Simulation summary

crystal, symmetry, system, theory, remark, surface energy per unit area [J m-2]
TbZn3, Pnma, "(001) facet, 4.9 Å slab", PBEsol, -, 1.2
MgSnTaS6, P312, (11-20) facet, r2SCAN, perhaps lowered by a distortion, 0.1
PbSiC2, I-42d, (105) facet, r2SCAN, -, 1.3
AgCd2InS4, I-4, (110) facet, r2SCAN+rVV10, may be polar, 0.7
Zr2NiAs2, P63/mmc, "(10-14) facet, As termination above Zr", r2SCAN, -, 1.4
Nd6O7Se2, P-3m1, (01-13) facet, r2SCAN, -, 0.7
Ta2NiGe, P21/m, "(001) facet, 13.1 Å slab", HSE06, doubtful: it includes the strain energy of another functional's geometry, 2.6
In32P31N, P-43m, (211) facet, r2SCAN+rVV10, -, 1.1
y-yttrium disilicate, -, "(011) facet, O termination above O", r2SCAN, -, 1.2
BiZnF6, P-31c, "(10-10) facet, ZnF2 termination above 2 F", r2SCAN, -, 0.4
CuIn2AsTe2, I-4m2, (001) facet, r2SCAN+rVV10, -, 0.4
Pb4La4Ti7O24, I4/mmm, (001) facet, r2SCAN, -, 0.7